Calculated properties

MnSnTeO$_6$ (P$\bar{3}$1c, trigonal) by r2SCAN+U -> K/μ 2.19, longitudinal speed of sound 5.84 km/s, shear wave velocity 3.11 km/s, Debye velocity 3.48 km/s, T$_D$ 449 K, minimum lattice thermal conductivity 1.3 W/mK
strontium monogermanide (Cmcm, orthorhombic) by DFT-r2SCAN (remark: metallic, and in good metals electrons carry most of the heat) -> K/μ 1.31, longitudinal speed of sound 4.29 km/s, shear wave velocity 2.64 km/s, Debye velocity 2.91 km/s, T$_D$ 282 K, minimum lattice thermal conductivity 0.57 W/mK
Ti$_5$NiPd$_4$ (P4/mmm, tetragonal) by DFT-r2SCAN (remark: metallic, and in good metals electrons carry most of the heat) -> K/μ 2.85, longitudinal speed of sound 5.45 km/s, shear wave velocity 2.66 km/s, Debye velocity 2.99 km/s, T$_D$ 361 K, minimum lattice thermal conductivity 0.98 W/mK
LaSiP$_3$ (P2$_1$/c, monoclinic) by DFT-r2SCAN -> K/μ 1.69, longitudinal speed of sound 5.37 km/s, shear wave velocity 3.08 km/s, Debye velocity 3.43 km/s, T$_D$ 363 K, minimum lattice thermal conductivity 0.81 W/mK
LaZr$_4$Se$_8$ (R$\bar{3}$m, rhombohedral) by r2SCAN+rVV10 (remark: metallic, and in good metals electrons carry most of the heat) -> K/μ 1.59, longitudinal speed of sound 4.17 km/s, shear wave velocity 2.44 km/s, Debye velocity 2.71 km/s, T$_D$ 270 K, minimum lattice thermal conductivity 0.56 W/mK
SrCuIn$_6$ (P4/mmm, tetragonal) by DFT-r2SCAN (remark: metallic, and in good metals electrons carry most of the heat) -> K/μ 2.41, longitudinal speed of sound 3.36 km/s, shear wave velocity 1.74 km/s, Debye velocity 1.94 km/s, T$_D$ 196 K, minimum lattice thermal conductivity 0.44 W/mK
sulfur (C222$_1$, orthorhombic) by r2SCAN+rVV10 -> K/μ 1.58, longitudinal speed of sound 3.14 km/s, shear wave velocity 1.84 km/s, Debye velocity 2.04 km/s, T$_D$ 208 K, minimum lattice thermal conductivity 0.45 W/mK [measured: S (Fddd): Debye temperature = 180 K (calorimetric, from specific heat between half and 1.5 times theta)]
CaFeGe$_2$O$_6$ (C2/c, monoclinic) by r2SCAN+U -> K/μ 2.60, longitudinal speed of sound 5.98 km/s, shear wave velocity 3.02 km/s, Debye velocity 3.38 km/s, T$_D$ 438 K, minimum lattice thermal conductivity 1.3 W/mK
BeSnN$_2$ (Pna2$_1$, orthorhombic) by DFT-r2SCAN -> K/μ 1.63, longitudinal speed of sound 7.21 km/s, shear wave velocity 4.19 km/s, Debye velocity 4.65 km/s, T$_D$ 623 K, minimum lattice thermal conductivity 1.8 W/mK
Ca$_6$MnO$_8$ (Fm$\bar{3}$m, cubic) by r2SCAN+U -> K/μ 1.52, longitudinal speed of sound 8.00 km/s, shear wave velocity 4.74 km/s, Debye velocity 5.25 km/s, T$_D$ 652 K, minimum lattice thermal conductivity 1.7 W/mK
La$_2$MgGe (P4/mmm, tetragonal) by DFT-r2SCAN (remark: metallic, and in good metals electrons carry most of the heat) -> K/μ 2.07, longitudinal speed of sound 3.83 km/s, shear wave velocity 2.08 km/s, Debye velocity 2.32 km/s, T$_D$ 226 K, minimum lattice thermal conductivity 0.48 W/mK
V$_3$MnGa$_2$C$_2$ (P3m1, trigonal) by DFT-r2SCAN (remark: metallic, and in good metals electrons carry most of the heat) -> K/μ 1.45, longitudinal speed of sound 7.12 km/s, shear wave velocity 4.27 km/s, Debye velocity 4.72 km/s, T$_D$ 618 K, minimum lattice thermal conductivity 1.7 W/mK
Y$_2$Fe$_3$Al (R$\bar{3}$m, rhombohedral) by DFT-r2SCAN (remark: metallic, and in good metals electrons carry most of the heat) -> K/μ 1.52, longitudinal speed of sound 5.20 km/s, shear wave velocity 3.08 km/s, Debye velocity 3.41 km/s, T$_D$ 391 K, minimum lattice thermal conductivity 0.94 W/mK
La7Ru3 (Pnma) by DFT-r2SCAN (remark: metallic, and in good metals electrons carry most of the heat) -> K/μ 2.68, longitudinal speed of sound 2.90 km/s, shear wave velocity 1.45 km/s, Debye velocity 1.63 km/s, T$_D$ 156 K, minimum lattice thermal conductivity 0.34 W/mK
Rb$_2$AgCl$_3$ (Pnma, orthorhombic) by r2SCAN+rVV10 -> K/μ 2.29, longitudinal speed of sound 3.04 km/s, shear wave velocity 1.60 km/s, Debye velocity 1.78 km/s, T$_D$ 172 K, minimum lattice thermal conductivity 0.36 W/mK
D022 VPt3 (I4/mmm) by DFT-r2SCAN (remark: metallic, and in good metals electrons carry most of the heat) -> K/μ 2.17, longitudinal speed of sound 4.81 km/s, shear wave velocity 2.57 km/s, Debye velocity 2.87 km/s, T$_D$ 349 K, minimum lattice thermal conductivity 0.92 W/mK
K$_2$CaP$_2$O$_7$ (P2$_1$/c, monoclinic) by DFT-r2SCAN -> K/μ 1.75, longitudinal speed of sound 5.49 km/s, shear wave velocity 3.13 km/s, Debye velocity 3.48 km/s, T$_D$ 423 K, minimum lattice thermal conductivity 1.1 W/mK
CaPdZn$_2$Si (Imm2, orthorhombic) by DFT-r2SCAN (remark: metallic, and in good metals electrons carry most of the heat) -> K/μ 3.06, longitudinal speed of sound 4.60 km/s, shear wave velocity 2.19 km/s, Debye velocity 2.47 km/s, T$_D$ 281 K, minimum lattice thermal conductivity 0.73 W/mK
Zr$_6$MoBi$_2$ (P$\bar{6}$2m, hexagonal) by DFT-r2SCAN (remark: metallic, and in good metals electrons carry most of the heat) -> K/μ 2.41, longitudinal speed of sound 4.38 km/s, shear wave velocity 2.26 km/s, Debye velocity 2.53 km/s, T$_D$ 266 K, minimum lattice thermal conductivity 0.62 W/mK
Hf3Rh2Au3 (P-62m) by DFT-r2SCAN (remark: metallic, and in good metals electrons carry most of the heat) -> K/μ 2.54, longitudinal speed of sound 4.06 km/s, shear wave velocity 2.07 km/s, Debye velocity 2.32 km/s, T$_D$ 263 K, minimum lattice thermal conductivity 0.66 W/mK
Sc4Co7Si6 (Im-3m) by DFT-r2SCAN (remark: metallic, and in good metals electrons carry most of the heat) -> K/μ 1.36, longitudinal speed of sound 7.48 km/s, shear wave velocity 4.55 km/s, Debye velocity 5.03 km/s, T$_D$ 634 K, minimum lattice thermal conductivity 1.7 W/mK
Ba$_4$Rh$_3$ZrO$_{12}$ (R$\bar{3}$m, rhombohedral) by DFT-r2SCAN (remark: metallic, and in good metals electrons carry most of the heat) -> K/μ 2.61, longitudinal speed of sound 5.37 km/s, shear wave velocity 2.70 km/s, Debye velocity 3.03 km/s, T$_D$ 375 K, minimum lattice thermal conductivity 1.0 W/mK
YPdSb2 (P4/nmm) by DFT-r2SCAN (remark: metallic, and in good metals electrons carry most of the heat) -> K/μ 2.49, longitudinal speed of sound 3.83 km/s, shear wave velocity 1.96 km/s, Debye velocity 2.19 km/s, T$_D$ 228 K, minimum lattice thermal conductivity 0.52 W/mK
Mg$_7$Si$_8$O$_{22}$F$_2$ (Pnnm, orthorhombic) by DFT-r2SCAN -> K/μ 1.71, longitudinal speed of sound 7.53 km/s, shear wave velocity 4.32 km/s, Debye velocity 4.79 km/s, T$_D$ 635 K, minimum lattice thermal conductivity 1.8 W/mK